Task: estimate the PBE+U result for Tl$_{3}$NiF$_{6}$ [Fm$\bar{3}$m, no. 225].
Answer: unit cell volume (Z = 4) 692.0 Å³

Task: estimate the r2SCAN result for Sc$_{11}$Mg$_{13}$ [Cmmm, no. 65].
Answer: volume of the conventional unit cell 1115 Å³ and number of formula units Z 2